triclinic C<sub>7</sub>H<sub>11</sub>KO<sub>9</sub>S in P-1 | r2SCAN+rVV10 | C24 2.9 GPa | C25 -2.1 GPa | C26 0.4 GPa | C34 7.5 GPa | C35 -0.1 GPa | C36 -4.5 GPa